DFT results

Formula, Symmetry, System, Theory, Result
BiAgS2, R-3m, "vacant bismuth site (VBi), optimal growth conditions for forming the defect", r2SCAN with HSE06 band edges, formation energy at the VBM for charge state +1 0.94 eV; formation energy at the VBM for charge state -1 1.82 eV; formation energy at the VBM for charge state -3 1.89 eV
VCaNaCl6, P-31c, -, r2SCAN+U+rVV10, effective DOS Nv (T = 300 K) 6.6e+20 cm⁻³; valence-band separation Ev1 − Ev2 within the VBM spin channel 0.00 eV; absolute VBM↑–VBM↓ separation 0.79 eV
Ni4LaB, P6/mmm, -, r²SCAN, free-carrier plasma frequency 3.4 eV; square root of the mean-square Fermi velocity 0.37 ×10⁶ m/s; total DOS at the Fermi level (both spins) 0.40 per eV per atom; electron-phonon interaction constant λel-ph 0.26; transport electron-phonon coupling constant 0.26; phonon energy at which the cumulative transport electron-phonon coupling reaches half its total 16 meV
GaIr2TiY, I-4m2, -, r²SCAN, unscreened Drude plasma frequency ħω_p 3.75 eV; minimum unscreened plasma energy over polarizations 3.30 eV; lowest plasmon energy 14.74 eV; solar absorptivity of the opaque material 46 %; fraction of daylight transmitted by a 10-nm-thick film 19 %; spectral extent of optical hyperbolicity 0.00 eV
Pb4MgSSe4, I4/m, under biaxial strain of -0.5% in the (001) plane, HSE, calculated bandgap energy 1.3 eV
Zn4AgHf, P4/mmm, -, r²SCAN, average volume per atom 16 Å^3/atom
RhAuTe4, P2/m, -, r2SCAN+rVV10, "ε″ (interband, 3 eV) 16; ε″ (interband, 5 eV) 6.3"
K7CaGd2B15O30, R32, -, r²SCAN, average Bader charge of K 0.89 e; average Bader charge of Ca 1.65 e; average Bader charge of Gd 2.26 e; average Bader charge of B 2.42 e; average Bader charge of O -1.62 e